{"compound": "tungsten(110) in contact with alumina(0001) (corundum structure)", "method": "r²SCAN+rVV10", "remark": "this method failed a lab check: a work of adhesion's change between two substrates", "W_sep [J m⁻²]": 1.37, "metal–substrate work of adhesion W_a (not exceeding 2σ_metal) [J m⁻²]": 1.37, "equilibrium wetting angle θ_eq [°]": 131}
{"compound": "CsKCeI₅Br", "space_group": "Cm", "system": "(2,2) superlattice", "method": "GGA-PBEsol", "V/N [Å³ per atom]": 43.0}
{"compound": "NaLiCdTiO₄", "space_group": "I4̄", "method": "GGA-PBEsol", "second-order elastic constant C33 [GPa]": 64.37, "second-order elastic constant C44 [GPa]": 40.31, "highest Gamma-point phonon wavenumber of the calculated cell [cm-1]": 723.4, "Hill-averaged Poisson ratio": 0.341, "polycrystalline longitudinal sound velocity [km s⁻¹]": 4.970, "polycrystalline transverse sound velocity [km s⁻¹]": 2.440}
{"compound": "Nb₅Mo₄", "space_group": "I4/mmm", "method": "r²SCAN", "hyperbolic bandwidth [eV]": 0.00, "average interband ε₂ between 800 and 2500 nm": 44}
{"compound": "Sr₂Rh₄InSb₃", "space_group": "P4̄m2", "method": "r²SCAN", "resistivity × MFP, worst axis [×10⁻¹⁶ Ω m²]": 24.4, "transport spin polarisation [%]": 11}
{"compound": "CdGaBr₅", "space_group": "C2/c", "method": "r²SCAN+rVV10 shifted to the HSE06 gap", "direct absorption onset at α = 1 μm⁻¹ [eV]": 3.26, "computed energy difference ΔE (absorption onset minus band gap) [eV]": 0.31, "direct absorption onset at α = 10 μm⁻¹ [eV]": 4.28, "α at 589 nm (direct transitions only) [per μm]": 0.00, "ideal PCE at 0.5 μm absorber thickness (direct transitions only) [%]": 2.3}
{"compound": "Na2SrCdAs2", "space_group": "Pmc21", "method": "r²SCAN+rVV10", "V/N [Å³ per atom]": 24.6}
{"compound": "In₆Se₇", "space_group": "P2₁/m", "system": "As substitutional on Se, reduced coordinates (0.24, 0.25, 0.23), position 2e", "method": "HSE", "acceptor ionization energy (0/-) [eV]": 0.00, "charge-state transition level (0/-) under the CBM [eV]": 0.31}